Computed values

According to r2SCAN, TaH₂ in Fm3̄m, cubic has a bulk modulus of 209 GPa. At the r²SCAN+rVV10 with HSE06 band edges level, Ta₂O₅(111) [C2/c] deposited on AgYTe₂(100) [P4̄2₁m] shows a valence offset (film less substrate) of -3.75 eV and a conduction offset (film less substrate) of -0.50 eV. According to r2SCAN, a (100) film of LaAuGaAl2 (about 9 Å thick ({100} on the underlying tetragonal axes), with In for the outermost Al) has a work function of 4.03 eV. At the r2SCAN level, ZrRhIrGa in I4̄m2, tetragonal shows a shear modulus of 81.9 GPa, a Young's modulus of 218 GPa, a Poisson ratio of 0.33, a density of 12.1 g/cm³, a hydrostatic bulk modulus of 211 GPa and a universal anisotropy index of 0.76. At the r²SCAN+rVV10 level, Tl₄PaSe₄ in C2/m, monoclinic shows an energy of formation of -0.88 eV per atom. At the r2SCAN level, HfCuAu₂ in Pmmn, orthorhombic shows a states at the Fermi level of 0.40 per eV per atom. At the r²SCAN+DMFT at 300 K with a fixed double counting, paramagnetic level, Y₁₂Fe₅Pb in Immm, orthorhombic (double counting: fixed, bands: r2scan, kelvin: 300) shows a paramagnet's gap by DMFT of 0.0 eV, a paramagnet's largest lasting local moment along one axis by DMFT of 0.61 μB and a largest instantaneous local moment along one axis by DMFT of 1.88 μB. At the r²SCAN+U+rVV10 shifted to the HSE06 gap level, K₂MnBr₄Cl₂ in C2/m, monoclinic shows a theoretical onset above band gap of 0.46 eV, an onset of direct absorption at 10 per μm of 1.86 eV, a direct absorption at 589 nm of 24 per μm and an efficiency of an ideal solar cell 0.5 μm thick by direct absorption of 19.7 %. According to HSE06, Mg₃ZnO₄ in P4̄3m, cubic has an electronic permittivity of 2.98, a refractive index of 1.72, a birefringence of 0.000, a reflectance below the gap of 0.071 and an electronic polarisability of 8.97 Å³ per formula unit. At the r2SCAN level, CrAlB₄ in Immm, orthorhombic shows a mean Bader charge (Cr) of 1.10 e, a mean Bader charge (Al) of 2.42 e and a mean Bader charge (B) of -0.88 e. At the HSE06 level, the (112̄0) facet of InAl₃As₄ in P3m1, trigonal (4.1 Å thick film) shows a surface ionization energy of 6.09 eV. According to HSE12s, H₄CuO₂F₂ in C2/m, monoclinic (remark: doubtful: the result may have an error that comes from the set-up or the analysis) has a median energy of the optical transitions of 20.34 eV. According to r²SCAN+U, Ba2LaWO6 in P21/c has an elastic constant (C46) of 7.9 GPa. At the r²SCAN+rVV10 level, Ba₂CuAuN in P2₁/m, monoclinic shows a states at Fermi level with spin-orbit coupling of 0.29 per eV per atom. According to HSE06, NaAgSe in Cmme has a theoretical band gap of 2.85 eV. According to r2SCAN, Ba₂PdPt₄Ge₃ in P4̄m2, tetragonal has a states at the Fermi level of 0.51 per eV per atom. According to r2SCAN, Ca₂Co₂Ir₃B₄ in Fmmm, orthorhombic has a field gradient Vzz (Ca) of -2.39 ×10²¹ V/m², a field gradient's asymmetry (Ca) of 0.89, a quadrupole coupling size (Ca) of 2.35 MHz, a highest NQR line (Ca) of 0.461 MHz, a field gradient Vzz (Co) of -2.96 ×10²¹ V/m² and a field gradient's asymmetry (Co) of 0.91. At the r²SCAN+U+rVV10 level, VCl₄ in P1̄, triclinic shows a bulk over shear modulus of 1.60, a longitudinal sound speed of 2.63 km/s, a transverse sound speed of 1.53 km/s, a mean sound speed of 1.70 km/s, a Debye temperature of 167 K and a minimum lattice thermal conductivity of 0.34 W/(m K). At the r2SCAN level, Ni₃Rh in Pm3̄m, cubic shows a net moment of 0.88 μB per atom. At the r²SCAN+rVV10 level, CdSe(0001)A [P6₃mc] covered by Bi₂Te₂Se(0001) [R3̄m] shows a work of separation of 0.177 J/m², a shortest distance across of 2.75 Å and an interface dipole of -0.0368 eV. According to DD-RSH-CAM, a lithium-site vacancy in LiInMo₃O₈ in P3m1, trigonal (remark: further charges may be stable) has a transition level above valence band (0/-1) of 1.05 eV and a transition level below conduction band (0/-1) of 2.09 eV. At the r²SCAN+D3(BJ) level, C4H6O2 in P21/c (at 1.5 GPa) (remark: doubtful: the cell isn't fully relaxed) shows a hole mass (harmonic mean over directions) of 3.668 m_e. At the r2SCAN level, substitutional arsenic on the indium site in amorphous O₀.₅₇₁₄In₀.₁₄₂₉Ga₀.₁₄₂₉Zn₀.₁₄₂₉ (mean over sites, Fermi level at the valence band's top, against black As and tetragonal In) (remark: the same calculation in HSE06 failed its lab check; a learned potential made the glass) shows a formation energy (charge +2) of -0.38 eV, a formation energy (charge +1) of 1.14 eV and a formation energy (charge 0) of 1.71 eV. At the r2SCAN level, Ba₃MgAg₂ in P4/mmm, tetragonal shows a states at the Fermi level per eV per atom of its element (Ba 5d) of 1.21 and a states at the Fermi level per eV per atom of its element (Ag 4d) of 0.035.